At the TM level, Au7Ag2In2 (C2/m) (+1% uniaxial strain along [001], other dimensions held) shows a density of states within about 0.4 eV of the Fermi level of 0.304 states/eV per atom.
According to M06-SX, Hf$_{3}$Rh$_{2}$CuGaAl$_{2}$ (Cm, monoclinic) has a density of states within about 0.4 eV of the Fermi level of 0.199 states/eV per atom.
At the DFT (r2SCAN) level, a neutral vacancy on the iridium sublattice in IrPd$_{2}$Zn$_{5}$ (I4/mmm, tetragonal) (32-site supercell) shows a density of states within about 0.4 eV of the Fermi level of 0.293 states/eV per atom.
At the hybrid DFT (HSE06) level, TiNbNi (Ima2, orthorhombic) shows a density of states within about 0.4 eV of the Fermi level of 0.806 states/eV per atom.